[PBEsol] trigonal PdAuNiSn₂ [P3m1]: cell volume V (5 atoms) = 90.26 Å³
[r²SCAN-L] hexagonal CsPbSiO₃F [P6̄m2]: cell volume V (Z = 1) = 141.0 Å³